Simulation summary

crystal & space group & theory & result \\
\hline
La₂O₆TiV & Fm3̄m & r²SCAN & unit cell volume 485.0 Å³; number of formula units Z 4; volume per atom 12.13 Å³ \\
Rb2AgU3Se8 & Cm & r²SCAN+rVV10 & cell volume V 946.7 Å³; number of atoms in the cell 28; volume per atom 33.81 Å³ \\